{"formula": "ZrAgSn2", "sg": "P4/nmm", "xc": "r2SCAN", "formation energy from the elements [eV/atom]": -0.31}
{"formula": "CaAu2Si2", "sg": "P4/nmm", "xc": "r2SCAN", "CIE L*": 75, "CIELAB a*": 9, "CIELAB b*": 5, "chroma C*": 10}
{"formula": "BaVSe3", "sg": "P21/m", "xc": "r²SCAN+rVV10", "distance to the convex hull [meV/atom]": 26, "E_coh [eV/atom]": 4.51, "crystal density [g/cm3]": 5.18}
{"formula": "ordered AlP0.25As0.75", "sg": "R3m", "xc": "evGW0@r²SCAN", "computed minimum direct band gap [eV]": 2.999}
{"formula": "non-crystalline SiN1.333", "case": "Nb_Si, mean over sites", "xc": "HSE06", "remark": "this method failed its lab check in oxides; a learned potential made the glass", "effective Hubbard correlation energy U of the defect in the 0 charge state [eV]": 0.83}
{"formula": "Cu5Zn", "sg": "C2/m", "xc": "r2SCAN", "small-sphere absorption in water over the 400–700 nm range [μm²/μm³]": 30, "small-sphere absorption in water over the 700–1350 nm range [μm²/μm³]": 0.62}
{"formula": "FeCo3B4", "sg": "Pm", "xc": "r2SCAN", "single-crystal elastic constant C44 [GPa]": 184, "single-crystal elastic constant C55 [GPa]": 151, "single-crystal elastic constant C66 [GPa]": 211, "single-crystal elastic constant C15 [GPa]": 12.3, "single-crystal elastic constant C25 [GPa]": 11.2, "single-crystal elastic constant C35 [GPa]": 14.3}
{"formula": "Tl2Nb6VCl18", "sg": "R-3", "xc": "r²SCAN+U", "volume magnetization μ_0M [T]": 0.056}
{"formula": "IrPdB", "sg": "Fdd2", "case": "dilute Al solute", "xc": "r2SCAN", "remark": "it replaces Pd; with a chemical potential of -0.4 eV for the replaced atom", "heat of solution with respect to the pure elemental solute [eV]": -1.77}
{"formula": "Rb2PbMgCl6", "sg": "Fm-3m", "xc": "r²SCAN+rVV10", "mean atomic volume [Å3/atom]": 29.5}
{"formula": "Ag3Au4In", "sg": "I4/mmm", "xc": "r2SCAN", "real part ε_1 of the complex permittivity for 633 nm light": -15, "imaginary part of the relative permittivity at 633 nm": 6.4}
{"formula": "CrSn4C5", "sg": "P3m1", "xc": "PBEsol", "formation energy from the elements [eV/atom]": 0.81}
{"formula": "Zr8O3N2", "sg": "C2/m", "xc": "r2SCAN", "ρλ product along the least favorable axis [×10⁻¹⁶ Ω m²]": 52.6}
{"formula": "ScAs3Se6", "sg": "Pm", "xc": "r²SCAN+rVV10", "net magnetic moment μ [μB per atom]": 0.00}
{"formula": "ordered In0.25Al0.75Sb", "sg": "Pmm2", "case": "+0.8% uniaxial strain along [100]", "xc": "vdW-DF2", "remark": "doubtful: the gap is so narrow that the bands may be crossed or inverted", "computed minimum direct band gap [eV]": 0.066}
{"formula": "K4P2Se6·4H2O", "sg": "Cmce", "xc": "r2SCAN", "a-axis hole effective mass [m_0]": 2.3, "hole eff. mass (c direction) [m_0]": 3.1, "hole effective mass along b [m_0]": 11}
{"formula": "Cs2FeH4", "sg": "I4/mmm", "xc": "PBEsol", "net magnetic moment μ [μB per atom]": 0.29}
{"formula": "Ru3Sn2S2", "sg": "R-3m", "xc": "r2SCAN", "maximum local spin magnetic moment μ_spin within a sphere [μB]": 0.43}
{"formula": "CdGa4O4", "sg": "P2_1/c", "xc": "r2SCAN", "net magnetic moment μ [μB per atom]": 0.00}
{"formula": "YNiIrSi2", "sg": "I-4m2", "xc": "HSE06", "computed VBM–CBM gap [eV]": 0.00}
{"formula": "DyNiAl4", "sg": "Cmcm", "xc": "r2SCAN", "remark": "4f moments left out", "net magnetic moment μ [μB per atom]": 0.00}
{"formula": "Hf2Pd5Pt", "sg": "Pbam", "xc": "r2SCAN", "unscreened Drude plasma energy [eV]": 2.48, "ħω of the lowest plasmon [eV]": 9.77, "solar-weighted absorptance of an optically thick sample [%]": 46, "visible light transmission (VLT) through a 10 nm film [%]": 9, "width of the photon-energy range with hyperbolic dispersion [eV]": 0.00, "absorptive part ε_2 of the interband dielectric function averaged from 800 to 2500 nm": 6.8}
{"formula": "zinc-blende gallium arsenide", "case": "S_As–Si_Ga center", "xc": "HSE06", "binding energy E_b for (S_As–Si_Ga)²⁺ from S_As⁺ + Si_Ga⁺ (> 0 is attractive) [eV]": -0.62, "binding energy E_b for (S_As–Si_Ga)⁺ from S_As⁺ + Si_Ga⁺ + e⁻ (> 0 is attractive) [eV]": -0.27, "binding energy E_b for (S_As–Si_Ga)⁰ from S_As⁺ + Si_Ga⁺ + 2 e⁻ (> 0 is attractive) [eV]": 0.05}
{"formula": "YAgSnSb", "sg": "P4/nmm", "case": "(111) surface", "xc": "r2SCAN", "surface energy γ [J/m²]": 0.72}
{"formula": "FeRhS4", "sg": "P21/c", "xc": "r2SCAN", "crystal density [g/cm3]": 5.54, "formation energy with respect to competing phases [meV/atom]": 64, "E_coh [eV/atom]": 4.13, "density of states at the Fermi energy [per eV per atom]": 0.46}
{"formula": "Ca3RuO5", "sg": "Pbcm", "xc": "r2SCAN", "net magnetic moment μ [μB per atom]": 0.00}
{"formula": "Ruddlesden-Popper Ba2ZrS4", "case": "neutral V_Ba, Ba-rich", "xc": "r²SCAN+rVV10", "Δμ_tot [μB]": 0.0}
{"formula": "MnInO3", "sg": "Cc", "xc": "r2SCAN", "formation energy from the elements [eV/atom]": -1.91}
{"formula": "AlVMoO7", "sg": "Pnma", "xc": "r2SCAN", "⟨q_Bader⟩(Al) [e]": 2.62, "⟨q_Bader⟩(V) [e]": 2.27, "⟨q_Bader⟩(Mo) [e]": 2.83, "⟨q_Bader⟩(O) [e]": -1.10}
{"formula": "SnBiTe3", "sg": "P2_1/m", "xc": "TPSS", "D(E) averaged from about 0.2 eV below to about 0.2 eV above E_F [states/eV per atom]": 0.421}
{"formula": "Ba2VO4", "sg": "P2_1/c", "case": "(001) surface", "xc": "r²SCAN+U", "E_ad of H2O on a metal(loid) cation [eV]": -1.10, "E_ad of CO on a metal(loid) cation [eV]": -0.47, "adsorption energy difference (CO minus H2O) at a metal or metalloid cation site [eV]": 0.63}
{"formula": "KZn4P3", "sg": "R-3m", "case": "Ni_Zn, site 6c at 0 0 0.2", "xc": "DD-RSH-CAM", "acceptor level (0/-) above E_v [eV]": 0.94, "acceptor level (0/-) below E_c [eV]": 0.47}